Calculated properties

r²SCAN+rVV10 with HSE06 band edges gives a F-for-S substitution in ordered MgTe0.75S0.25 (Pmn21, #31) a (+1/0) defect level above the top of the valence band of 2.23 eV, a (+1/0) defect level below the bottom of the conduction band of 1.10 eV, a (0/-1) defect level above the top of the valence band of 2.45 eV and a (0/-1) defect level below the bottom of the conduction band of 0.89 eV.
PBE0 predicts that the complex formed by a Si-for-Zr substitution and a Sc-for-Zr substitution in m-ZrO2 (remark: the host may rearrange around Sc_Zr–Si_Zr(+1); the host may rearrange around Sc_Zr–Si_Zr(+2)) has a (+2/+1) defect level above the top of the valence band of 0.74 eV.
r²SCAN with HSE06 band edges gives a C-for-O substitution in Pr2(HPO3)3·H2O (P21/c, #14) (site 4e at 0.34 0.12 0.8) (remark: 4f levels left out) a (+1/0) defect level above the top of the valence band of 3.09 eV, a (+1/0) defect level below the bottom of the conduction band of 4.34 eV, a (0/-2) defect level above the top of the valence band of 4.62 eV and a (0/-2) defect level below the bottom of the conduction band of 2.81 eV.
hybrid DFT (HSE06) predicts that Ga on Cu's site in Cu2GaAlO4 (P-3m1) (remark: further charges may be stable) has a (+2/+1) defect level above the top of the valence band of 0.41 eV, a (+2/+1) defect level below the bottom of the conduction band of 2.47 eV, a (+1/0) defect level above the top of the valence band of 1.20 eV and a (+1/0) defect level below the bottom of the conduction band of 1.68 eV.
DD-RSH-CAM gives a missing O atom in MoRb2O2F4 (Ama2, #40) (remark: further charges may be stable) a (+2/+1) defect level above the top of the valence band of 2.62 eV and a (+2/+1) defect level below the bottom of the conduction band of 5.44 eV.
DD-RSH-CAM predicts that a La-for-Ba substitution in Pt2BaS3 (P41212, #92) has a (+1/0) defect level above the top of the valence band of 2.44 eV and a (+1/0) defect level below the bottom of the conduction band of 0.05 eV.
hybrid DFT (HSE06) gives a missing O atom in orthorhombic carnegieite AlNaSiO4 (site 4a at 0.24 0.35 0.4) (remark: further charges may be stable) a (+2/0) defect level above the top of the valence band of 2.66 eV and a (+2/0) defect level below the bottom of the conduction band of 3.86 eV.
DFT (r2SCAN) gives the complex formed by a N-for-O substitution and a Cl-for-O substitution in monoclinic Ga2O3 a (+2/+1) defect level above the top of the valence band of 0.23 eV and a (+1/0) defect level above the top of the valence band of 1.09 eV.
hybrid DFT (HSE06) predicts that a Cl-for-O substitution in Zn4O9As2 (P21/c, #14) (site 4e at 0.49 0.17 0.01) (remark: further charges may be stable) has a (+1/-1) defect level above the top of the valence band of 3.67 eV and a (+1/-1) defect level below the bottom of the conduction band of 0.13 eV.
hybrid DFT (HSE06) gives Be on Ga's site next to Li on Ga's site in wurtzite GaN (P63mc) (remark: the host may rearrange around Be_Ga–Li_Ga(0)) a (0/-2) defect level above the top of the valence band of 1.08 eV and a (0/-2) defect level below the bottom of the conduction band of 2.12 eV.
hybrid DFT (HSE06) gives a native O interstitial in YP5O14 (C2/c, #15) (remark: further charges may be stable) a (+2/+1) defect level above the top of the valence band of 0.16 eV, a (+2/+1) defect level below the bottom of the conduction band of 7.34 eV, a (+1/0) defect level above the top of the valence band of 1.89 eV, a (+1/0) defect level below the bottom of the conduction band of 5.61 eV, a (0/-2) defect level above the top of the valence band of 2.79 eV and a (0/-2) defect level below the bottom of the conduction band of 4.70 eV.
DFT (r2SCAN) gives the complex formed by a Sc-for-Mg substitution and a Ga-for-Mg substitution in rock salt MgO a (+2/0) defect level above the top of the valence band of 4.32 eV and a (0/-1) defect level above the top of the valence band of 5.68 eV.
r²SCAN with HSE06 band edges predicts that a vanadium-for-Mg substitution in ordered Mg0.25Cd0.75O (Pmmm, #47) (remark: further charges may be stable; Its formation energy is below zero at every Fermi level, so either the crystal takes up this defect in bulk, or a competing phase that would limit it isn't listed) has a (+3/+2) defect level above the top of the valence band of 0.84 eV and a (+3/+2) defect level below the bottom of the conduction band of 0.45 eV.
r²SCAN with HSE06 band edges predicts that a native Sn interstitial in K2NiF4-type SnBa2O4 has a (+4/+2) defect level above the top of the valence band of 1.85 eV, a (+4/+2) defect level below the bottom of the conduction band of 2.52 eV and a (-1/-2) defect level above the top of the valence band of 4.02 eV.
hybrid DFT (HSE06) gives interstitial H in smithsonite (ZnCO3) (R-3c) a (+1/-1) defect level above the top of the valence band of 3.30 eV and a (+1/-1) defect level below the bottom of the conduction band of 2.52 eV.
r²SCAN with HSE06 band edges predicts that interstitial In in InSbO4 (P21/c) (remark: further charges may be stable) has a (+3/+2) defect level above the top of the valence band of 2.53 eV, a (+3/+2) defect level below the bottom of the conduction band of 0.21 eV, a (+2/+1) defect level above the top of the valence band of 2.64 eV, a (+2/+1) defect level below the bottom of the conduction band of 0.10 eV, a (+1/0) defect level above the top of the valence band of 2.71 eV and a (+1/0) defect level below the bottom of the conduction band of 0.02 eV.
r²SCAN with HSE06 band edges predicts that a Mg-for-La substitution in Ca4LaO10B3 (Cm, #8) has a (0/-1) defect level above the top of the valence band of 1.46 eV and a (0/-1) defect level below the bottom of the conduction band of 4.60 eV.
r²SCAN with HSE06 band edges predicts that a missing Zn atom in WZnN2 (P63/mmc, #194) (remark: Its formation energy is below zero at every Fermi level, so either the crystal takes up this defect in bulk, or a competing phase that would limit it isn't listed) has a (0/-1) defect level above the top of the valence band of 0.01 eV, a (0/-1) defect level below the bottom of the conduction band of 0.95 eV, a (-1/-2) defect level above the top of the valence band of 0.04 eV and a (-1/-2) defect level below the bottom of the conduction band of 0.92 eV.
DD-RSH-CAM predicts that a H interstitial defect in SnAl4Se7 (Pc, #7) has a (+1/-1) defect level above the top of the valence band of 2.06 eV and a (+1/-1) defect level below the bottom of the conduction band of 1.58 eV.
r²SCAN with HSE06 band edges predicts that a P-for-Si substitution in La4Si2O7Se3 (I41/amd, #141) has a (+1/-1) defect level above the top of the valence band of 2.54 eV and a (+1/-1) defect level below the bottom of the conduction band of 0.79 eV.
hybrid DFT (HSE06) gives Na on Al's site in wurtzite AlN (P63mc) a (-1/-2) defect level above the top of the valence band of 1.85 eV and a (-1/-2) defect level below the bottom of the conduction band of 3.75 eV.
hybrid DFT (HSE06) predicts that Ru on Hf's site in amorphous La2Hf2O7 (mean over sites) (remark: this method failed its lab check; a learned potential made the glass) has a (+2/+1) defect level above the top of the valence band of 0.62 eV, a (+2/+1) defect level below the bottom of the conduction band of 4.72 eV, a (+1/0) defect level above the top of the valence band of 2.08 eV, a (+1/0) defect level below the bottom of the conduction band of 3.25 eV, a (0/-1) defect level above the top of the valence band of 2.83 eV and a (0/-1) defect level below the bottom of the conduction band of 2.50 eV.
hybrid DFT (HSE06) gives a S-for-P substitution in AlSiP3 (Pnma, #62) (site 4c at 0.11 0.25 0.09) a (+1/0) defect level above the top of the valence band of 0.86 eV and a (+1/0) defect level below the bottom of the conduction band of 0.01 eV.
hybrid DFT (HSE06) gives a Mn-for-Ca substitution in Bi2CaO4 (C2/m, #12) a (+2/+1) defect level above the top of the valence band of 1.27 eV, a (+2/+1) defect level below the bottom of the conduction band of 1.65 eV, a (+1/0) defect level above the top of the valence band of 1.60 eV and a (+1/0) defect level below the bottom of the conduction band of 1.32 eV.
DD-RSH-CAM gives a missing O atom in NbGaSr2O6 (I4/m, #87) (site 4e at 0 0 0.25) (remark: further charges may be stable) a (+2/0) defect level above the top of the valence band of 4.36 eV, a (+2/0) defect level below the bottom of the conduction band of 1.76 eV, a (0/-1) defect level above the top of the valence band of 4.66 eV, a (0/-1) defect level below the bottom of the conduction band of 1.47 eV, a (-1/-2) defect level above the top of the valence band of 5.19 eV and a (-1/-2) defect level below the bottom of the conduction band of 0.93 eV.
DD-RSH-CAM predicts that Ti on Mg's site in geikielite (MgTiO3) (R-3) has a (+2/+1) defect level above the top of the valence band of 4.01 eV.
hybrid DFT (HSE06) predicts that Sr vacancy in Sr3AlAs3 (Cmce) (site 8f at 0 0.17 0.15) has a (-1/-2) defect level above the top of the valence band of 0.49 eV and a (-1/-2) defect level below the bottom of the conduction band of 1.09 eV.
hybrid DFT (HSE06) gives interstitial O in ZnTa2O6 (P42/mnm) a (0/-2) defect level above the top of the valence band of 2.53 eV and a (0/-2) defect level below the bottom of the conduction band of 1.94 eV.
r²SCAN with HSE06 band edges predicts that a Ga-for-Ti substitution in TiO2-B (site 4i at 0.19 0 0.78) (remark: further charges may be stable) has a (0/-1) defect level above the top of the valence band of 1.09 eV and a (0/-1) defect level below the bottom of the conduction band of 3.29 eV.
r²SCAN+rVV10 with HSE06 band edges gives a Cd antisite on the Te site in ordered Mg0.25Cd0.75Te (Amm2, #38) (site 4d at 0 0.25 0.88) (remark: further charges may be stable) a (+2/0) defect level above the top of the valence band of 0.97 eV, a (+2/0) defect level below the bottom of the conduction band of 0.94 eV, a (0/-1) defect level above the top of the valence band of 1.77 eV and a (0/-1) defect level below the bottom of the conduction band of 0.15 eV.
r²SCAN+rVV10 with HSE06 band edges predicts that a Mg-for-Cu substitution in CuYTe2 (P3m1, #156) has a (+1/0) defect level above the top of the valence band of 1.10 eV and a (+1/0) defect level below the bottom of the conduction band of 0.03 eV.
r²SCAN with HSE06 band edges gives a Zr-for-Tb substitution in YTbRb2O4 (P-3m1, #164) (remark: further charges may be stable; 4f levels left out) a (+1/0) defect level above the top of the valence band of 4.49 eV and a (+1/0) defect level below the bottom of the conduction band of 0.82 eV.